orthorhombic FrAuGa [#64] by DFT-r2SCAN → resistivity times mean free path along worst axis 441 ×10⁻¹⁶ Ω m²
monoclinic CdH2Cl2 [#12] by r²SCAN+rVV10 → hole mass (along a) 2.6 m_e, hole mass (along b) 2.6 m_e
monoclinic Ca3Ga2Sn4 [#12], tin-119 Mössbauer spectra by DFT-r2SCAN → mean isomer shift against CaSnO3 or SnO2 2.15 mm/s
SrSnV2O8 [C2/c], Sn on Sr's site by r²SCAN with HSE06 band edges (remark: further charges may be stable) → zero phonon line (electron capture at charge +1) 2.77 eV, relaxation energy (electron capture at charge +1) 1.26 eV, mean phonon energy (electron capture at charge +1) 45 meV, classical barrier to nonradiative capture (electron capture at charge +1) 0.45 eV, emission peak if radiative (electron capture at charge +1) 1.51 eV, emission width at 300 K (electron capture at charge +1) 0.67 eV
cubic CsC10 [#204] by DFT-r2SCAN → bulk modulus 30 GPa
tetragonal LiMgLaPd2 [#119], under uniaxial strain of -0.8% in the [100] direction by r²SCAN+SOC → density of states within about 0.2 eV of the Fermi level 0.461 states/eV per atom, energy relative to the unstrained cell 0.272 meV/atom, uniaxial stress, positive in tension -0.494 GPa
monoclinic PdInF6 [#14] by PET-MAD-S 1.6 (machine-learned potential) → energy of formation -2.13 eV/atom
Ga5Ge3 [P-43m] by DFT-r2SCAN → density 4.91 g/cm³, energy above competing phases 176 meV/atom, cohesive energy 3.05 eV/atom, states at Fermi level 0.33 per eV per atom